Calculated properties

Sc4Bi3As in Cmmm
functional: r2SCAN+rVV10
hull distance: 41 meV/atom
atomisation energy per atom: 4.45 eV per atom
DOS at E$_F$: 0.17 per eV per atom
band value of the electronic specific heat coefficient: 3.12 mJ/(mol K²)
ρ: 7.30 g cm⁻³
E$_{form}$ (SOC): -0.998 eV per atom

La$_3$Pd$_2$Al$_4$ in C2/m, no. 12
functional: DFT-r2SCAN
hull distance: 91 meV/atom
atomisation energy per atom: 4.47 eV per atom
DOS at E$_F$: 0.71 per eV per atom
band value of the electronic specific heat coefficient: 15.12 mJ/(mol K²)
ρ: 5.76 g cm⁻³

YGa4Al in Pmma
functional: DFT-r2SCAN
hull distance: 100 meV/atom
atomisation energy per atom: 3.47 eV per atom
DOS at E$_F$: 0.33 per eV per atom
band value of the electronic specific heat coefficient: 4.62 mJ/(mol K²)
ρ: 5.90 g cm⁻³

Ni2AlSi in P63/mmc
functional: DFT-r2SCAN
hull distance: 0.0 meV/atom
atomisation energy per atom: 4.98 eV per atom
DOS at E$_F$: 0.27 per eV per atom
band value of the electronic specific heat coefficient: 2.52 mJ/(mol K²)
ρ: 5.97 g cm⁻³